When La2NCl (space group R-3m) is calculated with AM05, the volume of the unit cell (hexagonal axes, 12 atoms) is 254.3 Å³.